HSE06 gives a (11-20) slab of hexagonal BaCdOPo [P6_3mc] (8.9 Å film) a computed VBM–CBM gap of 2.4 eV.
HISS predicts that cubic CoMg4Pt3Sb4 [P-43m] has a computed VBM–CBM gap of 0.0 eV.
HSE06 gives RaTi(PO4)2 [C2/m] a computed VBM–CBM gap of 4.4 eV.
rev-vdW-DF2 predicts that monoclinic Cl7FGe2Pb [Cm] has a computed VBM–CBM gap of 1.9 eV.